When orthorhombic CuSn4 (Ccce) is calculated with r²SCAN, the volume of the unit cell (20 atoms) is 480.5 Å³. We ran HSE06 on triclinic TaWNb8 (P-1) and found that its volume of the unit cell is 176.2 Å³ and its number of atoms in the cell is 10. We ran r²SCAN on rhombohedral Ti5Al2C3 (R-3m) and found that its volume of the unit cell (hexagonal axes, Z = 3) is 394.5 Å³. We ran PBE on trigonal selenium (P3121) (remark: doubtful: it relaxed to a cell whose proportions differ from the given one's by over 8%) and found that its volume of the unit cell is 88.57 Å³ and its number of atoms in the cell is 3. When monoclinic Rb2TiSiO5 (C2/m) is calculated with r²SCAN, the volume of the unit cell is 700.9 Å³ and the number of formula units Z is 4. When orthorhombic CaInI3 (Cmcm) is calculated with r²SCAN+rVV10, the volume of the unit cell (Z = 4) is 777.8 Å³. When trigonal SrRuCoO6 (P-31m) is calculated with MACE-MPA-0 (machine-learned potential), the volume of the unit cell (Z = 2) is 242.9 Å³ and the volume per atom is 13.50 Å³. We ran PBEsol on monoclinic InGaSeS (Pm) and found that its volume of the unit cell (8 atoms) is 225.5 Å³. When rutile stannic oxide (P42/mnm) is calculated with LDA, the volume of the unit cell (6 atoms) is 70.46 Å³. When tetragonal SnSi7 (P-4m2) is calculated with PBEsol, the volume of the unit cell is 172.9 Å³ and the number of formula units Z is 1. We ran r²SCAN on monoclinic Sn5CdTeSe5 (Cm) and found that its volume of the unit cell (24 atoms) is 676.1 Å³. We ran LDA on rhombohedral PbGeBr2I2 (R-3m) and found that its volume of the unit cell (hexagonal axes) is 574.1 Å³ and its number of formula units Z is 3. We ran r²SCAN+rVV10 on tetragonal Ag2BeCl4 (I-42m) and found that its volume of the unit cell (Z = 2) is 291.9 Å³ and its volume per atom is 20.85 Å³. When Ca2PtGa6 (P-3m1) is calculated with r²SCAN, the volume of the unit cell is 169.8 Å³, the number of atoms in the cell is 9 and the volume per atom is 18.87 Å³. When orthorhombic Zr5C4N (Immm) is calculated with r²SCAN+D3(BJ)-ATM, the volume of the unit cell is 255.9 Å³ and the number of atoms in the cell is 20. When Hg2Ge2As3P (C2) is calculated with HSE06, the volume of the unit cell (16 atoms) is 393.9 Å³.